Laboratory data

Y2Cu9Al8 (Th2Zn17 type, R-3m, hexagonal axes, 57 atoms per cell) | experimental | unit cell volume 859.2 Å³, or 15.07 Å³ per atom